We ran r2SCAN+rVV10 on Y4PTe2Se [P2/m] and found that its interband ε2 (0.5 eV) is 49, its interband ε2 (0.75 eV) is 18, its interband ε2 (1 eV) is 8.3, its interband ε2 (1.25 eV) is 6.5, its interband ε2 (1.5 eV) is 11 and its interband ε2 (2 eV) is 6.1.
We ran DFT (r2SCAN) on monoclinic AgIr2Mg8 [C2/m] and found that its interband ε2 (0.5 eV) is 59, its interband ε2 (0.75 eV) is 50, its interband ε2 (1 eV) is 36, its interband ε2 (1.25 eV) is 30, its interband ε2 (1.5 eV) is 22 and its interband ε2 (2 eV) is 20.
We ran DFT (r2SCAN) on orthorhombic PdRhSi2 [Pmc2_1] and found that its interband ε2 (3 eV) is 17 and its interband ε2 (5 eV) is 11.
When antiperovskite CTlY3 is calculated with DFT (r2SCAN), the interband ε2 (3 eV) is 16 and the interband ε2 (5 eV) is 7.4.
We ran DFT (r2SCAN) on CoSb2 [Pnnm] and found that its interband ε2 (0.5 eV) is 2.5, its interband ε2 (0.75 eV) is 3.4, its interband ε2 (1 eV) is 9.6, its interband ε2 (1.25 eV) is 14, its interband ε2 (1.5 eV) is 15 and its interband ε2 (2 eV) is 22.
We ran DFT (r2SCAN) on tetragonal AgBa2Pt3Zn4 [P-4m2] and found that its interband ε2 (3 eV) is 9.2 and its interband ε2 (5 eV) is 3.8.
When orthorhombic Pt2ScZr [Amm2] is calculated with DFT (r2SCAN), the interband ε2 (0.5 eV) is 76, the interband ε2 (0.75 eV) is 68, the interband ε2 (1 eV) is 36, the interband ε2 (1.25 eV) is 28, the interband ε2 (1.5 eV) is 17 and the interband ε2 (2 eV) is 15.
We ran DFT (r2SCAN) on orthorhombic NpSi [Pnma] and found that its interband ε2 (3 eV) is 14 and its interband ε2 (5 eV) is 9.8.